Simulation summary

compound & symmetry & system & method & remark & result & lab value \\
\hline
C & Fd-3m & +2% (001) biaxial strain, out-of-plane dimension fixed & GLLB-SC & - & hole mass (harmonic mean over directions) 0.330 m_e & C (diamond, Fd-3m): hole mass 1.1 m_e (single crystal, 1e+16 carriers per cm³, 300 K, type IIb, p-type, optical) \\
Ge2STe & R3m & +1% equibiaxial strain in (0001) & rev-vdW-DF2 & doubtful & hole mass (harmonic mean over directions) 0.161 m_e & - \\
alpha-MgH2 & P42/mnm & - & DFT (r2SCAN) & - & hole mass (harmonic mean over directions) 1.058 m_e & - \\
rhombohedral GeTe & - & +2% equibiaxial strain in (0001) & DFT-PBE & - & hole mass (harmonic mean over directions) 0.243 m_e; energy relative to the unstrained cell 5.985 meV/atom; mean in-plane stress, positive in tension 1.649 GPa & GeTe (R3m): hole mass 0.3 m_e (2e+20 carriers per cm³, density-of-states) \\
zinc-blende BeS & F-43m & at 9 GPa & DFT (LDA) & - & hole mass (harmonic mean over directions) 0.434 m_e & - \\
InBr & Cmcm & constrained to the InI lattice & DFT-PBEsol & - & hole mass (harmonic mean over directions) 0.371 m_e & - \\
AlScIn2N4 & R-3m & - & DFT-PBEsol & - & hole mass (harmonic mean over directions) 0.570 m_e; shear modulus (Hill average) 116.9 GPa; Young's modulus (Hill average) 294.3 GPa; elastic constant C11 380.5 GPa; elastic constant C12 132.5 GPa & - \\
Ge3ZrTi2O9 & P4/mmm & - & DFT (r2SCAN) & - & hole mass (harmonic mean over directions) 1.558 m_e & - \\
Sc3AlN4 & I4/mmm & +1% biaxial strain in the (001) plane & optB88-vdW & - & hole mass (harmonic mean over directions) 0.350 m_e & - \\
GeSiO4 & P-421m & at 2.5 GPa & DFT-PBE & - & hole mass (harmonic mean over directions) 1.308 m_e & - \\
cristobalite-type BPO4 & I-4 & under an applied pressure of 3 GPa & PBE+D3(BJ) & doubtful & hole mass (harmonic mean over directions) 2.240 m_e & - \\
Ca4Se3O & Pm-3m & - & DFT-PBEsol & - & hole mass (harmonic mean over directions) 0.561 m_e; shear modulus (Hill average) 39.03 GPa; Young's modulus (Hill average) 95.47 GPa; highest zone-centre vibration of the computed cell 256.1 cm⁻¹; Poisson's ratio (Hill average) 0.223; longitudinal speed of sound in a polycrystal 5.414 km/s & - \\
BaSrZrTiO6 & Pmmm & under an applied pressure of 6 GPa & DFT-PBE & - & hole mass (harmonic mean over directions) 1.249 m_e & - \\
Al2InGaP4 & P-42m & - & DFT-PBE & - & hole mass (harmonic mean over directions) 0.269 m_e; energy of mixing from In3GaP4 and Al3GaP4 in the P-43m structure 10.37 meV/atom & - \\
Ag3PO4 & C2/c & - & DFT (LDA) & - & hole mass (harmonic mean over directions) 1.562 m_e & - \\
Cu3VSe4 & P-43m & - & PW91 & - & hole mass (harmonic mean over directions) 0.610 m_e & - \\
GaAlN2 & P3m1 & +2.4% biaxial strain in the (0001) plane, other dimensions held & r2SCAN+D3(BJ) & - & hole mass (harmonic mean over directions) 0.545 m_e & - \\
Ga2AlAs3 & P-4m2 & +4.5% equibiaxial strain in (110) & PBE+D3(BJ) & doubtful: the gap is so narrow that the bands may be inverted & hole mass (harmonic mean over directions) 0.048 m_e & - \\
zinc-blende SiGe & F-43m & -0.5% equibiaxial strain in (001) & DFT-PBE & - & hole mass (harmonic mean over directions) 0.135 m_e; energy relative to the unstrained cell 0.517 meV/atom; mean in-plane stress, positive in tension -0.727 GPa & - \\
Ga2AsCl & Pmn21 & +2% (001) biaxial strain, out-of-plane dimension fixed & DFT-PBEsol & - & hole mass (harmonic mean over directions) 0.422 m_e; energy relative to the unstrained cell 3.195 meV/atom; mean in-plane stress, positive in tension 1.144 GPa & - \\
HfSiC2 & R3m & +2% [0001] uniaxial strain, lateral dimensions fixed & DFT-PBEsol & doubtful & hole mass (harmonic mean over directions) 1.162 m_e & - \\
BaSrNBr & P2/m & - & DFT (LDA) & doubtful & hole mass (harmonic mean over directions) 1.361 m_e & - \\
B3NP2 & Imm2 & +1% biaxial strain in the (100) plane & GFN1-xTB (tight binding) & - & hole mass (harmonic mean over directions) 0.323 m_e; energy relative to the unstrained cell 3.256 meV/atom; mean in-plane stress, positive in tension 5.261 GPa & - \\
pyrite FeS2 & Pa-3 & at 20 GPa & DFT-PBE & doubtful & hole mass (harmonic mean over directions) 1.608 m_e & - \\
CrAlO2Cl2 & Pmm2 & under uniaxial strain of +1.5% in the [010] direction & LDA+U & doubtful & hole mass (harmonic mean over directions) 1.251 m_e & - \\
GeS2-II & - & - & PBEsol+SOC & - & hole mass (harmonic mean over directions) 0.559 m_e & - \\
zinc-blende BN & - & -0.5% equibiaxial strain in (111) & DFT-PBE & - & hole mass (harmonic mean over directions) 0.521 m_e; energy relative to the unstrained cell 0.965 meV/atom; mean in-plane stress, positive in tension -5.234 GPa & - \\
CdHgZnSe3 & P3m1 & - & SCAN & - & hole mass (harmonic mean over directions) 0.110 m_e & - \\
CSi3O8 & Cmmm & - & DFT (r2SCAN) & - & hole mass (harmonic mean over directions) 1.371 m_e & - \\
rock-salt CaS & Fm-3m & +2.4% uniaxial strain along [001] & WC & - & hole mass (harmonic mean over directions) 0.479 m_e & - \\
ScAl4BN6 & P3m1 & - & GLLB-SC & - & hole mass (harmonic mean over directions) 0.969 m_e & - \\
MgCN2 & R-3m & +2.4% equibiaxial strain in (0001) & DFT-PBEsol & - & hole mass (harmonic mean over directions) 1.213 m_e; shear modulus (Hill average) 27.15 GPa; Young's modulus (Hill average) 73.83 GPa; elastic constant C11 125.4 GPa; elastic constant C12 36.27 GPa & - \\